Calculated properties

orthorhombic PrAgAs2 [Pnma] was studied in PBEsol, quasi-harmonic to first order, at constant pressure, with the electrons' part, if any, where its heat capacity at constant pressure at 300 K by PBEsol equals 98.8 J/(mol K). Within PBEsol, quasi-harmonic to first order, at constant pressure, with the electrons' part, if any, Zr3Ta2Ir3N [P63/mcm] is found to have a heat capacity at constant pressure at 300 K by PBEsol of 214.2 J/(mol K). Within PBEsol, quasi-harmonic to first order, at constant pressure, with the electrons' part, if any, rhombohedral HgIn3Sb3Te [R3m] is found to have a heat capacity at constant pressure at 300 K by PBEsol of 195.2 J/(mol K). Within PBEsol, quasi-harmonic to first order, at constant pressure, tetragonal NaDyPb2 [P4/mmm] is found to have a heat capacity at constant pressure at 300 K by PBEsol of 101.6 J/(mol K). Within PBEsol, quasi-harmonic to first order, at constant pressure, with the electrons' part, if any, tetragonal PrPd2Hg4Tl3 [I-4m2] is found to have a heat capacity at constant pressure at 300 K by PBEsol of 258 J/(mol K). Within PBEsol, quasi-harmonic to first order, at constant pressure, with the electrons' part, if any, orthorhombic BaTaNbO6 [Pmc2_1] is found to have a heat capacity at constant pressure at 300 K by PBEsol of 177.3 J/(mol K). B2 NiGa was studied in PBEsol, quasi-harmonic to first order, at constant pressure, with the electrons' part, if any, where its heat capacity at constant pressure at 300 K by PBEsol equals 50.0 J/(mol K). Within PBEsol, quasi-harmonic to first order, at constant pressure, with the electrons' part, if any, Zr5Sb3As [P63/mcm] is found to have a heat capacity at constant pressure at 300 K by PBEsol of 221.4 J/(mol K).